First-principles data

formula, functional, result
Cl on Si(111), DFT-PBEsol, grafting energy (ΔE_graft) -0.621 eV per site
(2/3 CH3 + 1/3 SH)/Ge(111) (ε = +1.2%), our DFT code (LDA), grafting energy (ΔE_graft) 0.0940 eV per site; IP 4.35 eV
Si-polar 3C-SiC(111) surface with 2/3 ML of F and 1/3 ML of H at a strain of −1.5%, DFT-PBEsol, grafting energy (ΔE_graft) -0.759 eV per site
"C-polar (111) surface of zinc-blende SiC with a mixed monolayer (⅓ CH3, ⅔ N) under an applied strain of +0.8%", VASP (PBE), grafting energy (ΔE_graft) -0.411 eV per site; IP 4.98 eV; Eea 3.68 eV
CN on the C face of 3C-SiC(111) at −1% strain, DFT-PBEsol, grafting energy (ΔE_graft) 0.866 eV per site